Calculated properties

Nb₃S₄ in P6₃/m / r2SCAN / surface energy γ of the lowest-energy face in its most stable termination: 0.46 J/m2 / work function of the most stable termination of the lowest-energy surface: 5.02 eV